DFT (r2SCAN) gives trigonal Cd3 S3 Se1 Zn1 (P3m1) a cell volume V (8 atoms) of 197.7 Å³. MEAM (force field) gives L12 TiPd₃ a cell volume V of 59.64 Å³ and a number of atoms in the cell of 4. r2SCAN+D3(BJ) predicts that As4SeS (Pc) has a cell volume V (12 atoms) of 264.7 Å³ and a volume per atom of 22.06 Å³. SevenNet-l3i5 (machine-learned potential) gives rhombohedral BiAlO₃ a cell volume V (hexagonal axes, Z = 6) of 340.4 Å³. DFT (r2SCAN) gives GdTa7O19 (P-6c2) a cell volume V (54 atoms) of 667.4 Å³. DFT (r2SCAN) predicts that orthorhombic Mo1 Ti1 (Imma) has a cell volume V of 127.8 Å³, a number of atoms in the cell of 8 and a volume per atom of 15.97 Å³. r2SCAN+D4 predicts that hexagonal I3 Sc1 (P6₃/mmc) has a cell volume V of 370.0 Å³ and a number of atoms in the cell of 8. SCAN+rVV10 predicts that trigonal F6 S2 Si1 Zn3 (P3̄m1) has a cell volume V of 184.8 Å³ and a number of atoms in the cell of 12.